Calculated properties

[r2SCAN meta-GGA] Cs3PO3Se (#11): net moment per formula unit = 0.00 μB
[HSEsol] AgAlTe2 (I-42d): net moment = 0.00 μB/formula unit
[r2SCAN meta-GGA] Ag3PSe4 (Pmn21): magnetic moment per formula unit = 0.00 μB
[r2SCAN+rVV10] potassium sodium thorium phosphide (KNa3Th2P4) (#164): magnetic moment = 0.00 μB/formula unit
[r2SCAN meta-GGA] Ta2MoPb (P4/nmm): net magnetic moment = 0.00 μB/formula unit
[r2SCAN+U] zinc vanadium oxide (Zn4V2O9) (#4): total magnetic moment per formula unit = 0.00 μB
[r2SCAN+rVV10] LaSn2IBr6 (#4): magnetic moment = 0.00 μB per formula unit
[r2SCAN+U] Li2TiVO5 (P4/nmm) (remark: the magnetic order is undecided): magnetic moment = 0.00 μB/formula unit
[r2SCAN+rVV10] indium niobium selenide (In7NbSe20) (#1): magnetic moment = 0.00 μB per formula unit
[revPBE] iron cobalt boride (FeCoB) (#57) (remark: another spin order may be lower): total spin moment = 3.17 μB/formula unit
[r2SCAN meta-GGA] chromium vanadium sulfide (Cr2VS4) (#12): total spin moment = 0.00 μB per formula unit
[r2SCAN+U] NaCu3O4 (Pm-3n): total spin moment per formula unit = 0.49 μB
[r2SCAN+U] NaYNiRuO6 (P21): magnetic moment = 0.00 μB/formula unit
[TASK] NpH2 (Fm-3m) (remark: not the ground state): net magnetic moment = 4.34 μB/formula unit
[r2SCAN meta-GGA] yttrium tantalum carbide (YTaC2) (#62): net moment per formula unit = 0.00 μB
[r2SCAN meta-GGA] Ca-Tl-Pb compound Ca4TlPb3 (#139): total spin moment = 0.00 μB/formula unit
[DFT (PBEsol)] Pt-Ga compound PtGa (#62): net magnetic moment per formula unit = 0.00 μB
[r2SCAN meta-GGA] LiYb2YSeS3 (#62): total spin moment = 0.00 μB per formula unit
[DFT (PBEsol)] WV2O6 (C2) (remark: not the ground state): net moment = 3.93 μB per formula unit
[r2SCAN+rVV10] CsPt4Ge3 (P4/mmm): magnetic moment = 0.00 μB/formula unit
[r2SCAN meta-GGA] Zr2HS3Cl3 (#8): magnetic moment per formula unit = 0.00 μB
[r2SCAN+D4] Hg2AuSe2F (#12): net moment = 0.00 μB/formula unit
[N12] TaVPt4Ni2 (C222): net magnetic moment = 0.38 μB per formula unit
[r2SCAN meta-GGA] Rb-Sm-Pb compound RbSmPb (#62) (remark: 4f moments left out): net moment = 0.00 μB per formula unit
[r2SCAN meta-GGA] tantalum vanadium silicide (Ta4VSi3) (#140): total spin moment per formula unit = 0.00 μB
[r2SCAN+rVV10] potassium sodium copper telluride (KNa2Cu3Te3) (#187): net moment = 0.00 μB/formula unit
[PBE+U] manganese iron oxide (Mn3Fe2O8) (#12): total magnetic moment = 0.00 μB per formula unit
[r2SCAN meta-GGA] lutetium bismuth antimonide (Lu3BiSb2) (#164): magnetic moment per formula unit = 0.00 μB
[r2SCAN+rVV10] V2MoO8 (C2/m): total magnetic moment per formula unit = 0.00 μB
[DFT (PBE)] strontium zinc oxysulfide (#186): net magnetic moment = 0.00 μB per formula unit
[r2SCAN+U] Rb7V2I5Br6 (#12): net moment per formula unit = 0.00 μB
[r2SCAN meta-GGA] ScHfTaNbC4 (#10): magnetic moment = 0.00 μB per formula unit